Simulation summary

Within r²SCAN, Mo4Ir3Pt [Fmm2] is found to have an electron-phonon coupling constant λ of 0.426 and an electrons' mean free path at 300 K of 8.130 nm.
The P vacancy (V(P)) in CuPt-type InGaP₂ (site 3a at 0 0 0.62, in the growth that favours it most) was studied in r²SCAN with HSE06 band edges, where its formation energy with Fermi level at valence band top (charge +3) equals 1.44 eV, its formation energy with Fermi level at valence band top (charge +1) equals 0.79 eV, its formation energy with Fermi level at valence band top (charge 0) equals 1.66 eV, its formation energy with Fermi level at valence band top (charge -1) equals 2.69 eV, its formation energy with Fermi level at valence band top (charge -2) equals 4.45 eV and its formation energy with Fermi level at valence band top (charge -3) equals 6.30 eV.
tetragonal YSi₂ (001) on orthorhombic InPO₄ (010) was studied in r²SCAN+rVV10, where its shortest distance across equals 1.68 Å and its interface dipole equals -2.03 eV.
Within HSE06, CH₃EuO₇S [P4₃] is found to have a calculated band gap of 2.83 eV.
a crystalline HfAlN₂/ZrO₂ stack was studied in r²SCAN (remark: a learned potential made the glass), where its work function of the parted electrode equals 3.438 eV and its unrelaxed work of separation equals 3.931 J/m².
Y₃Cu₂Ga intermetallic [P4/mmm] was studied in r²SCAN, where its resistivity times mean free path along worst axis equals 18.5 ×10⁻¹⁶ Ω m².
In₂GaBi intermetallic [P4/mmm] was studied in r²SCAN+rVV10, where its absorption of a small sphere in water (400 to 700 nm) equals 4.4 μm²/μm³ and its absorption of a small sphere in water (700 to 1350 nm) equals 1.4 μm²/μm³.
Within r²SCAN+D3(BJ), the (100) surface of Pd₄Au₃Al intermetallic [I4/mmm] (6.1 Å film) is found to have a work function of 5.11 eV.